Computed values

[r²SCAN+U] K1 Nd2 Ni1 O5 (#71): volume = 14 Å³/atom
[DFT-r2SCAN] Al1 Si2 Th1 (#164): volume = 21 Å³/atom
[DFT-PBE] As2 Be1 Zr2 (#187): volume = 17 Å³/atom
[DFT-PBEsol] SrMnCoAs2 (I-4m2), -1.6% biaxial strain in the (001) plane: volume = 18 Å³/atom